DFT results

Sr8TlIn2 (space group C2/m) by r²SCAN → magnetic moment 0.1 μB/atom
rutile VO2 (space group P42/mnm), at 10 GPa by WC → magnetic moment 0.3 μB/atom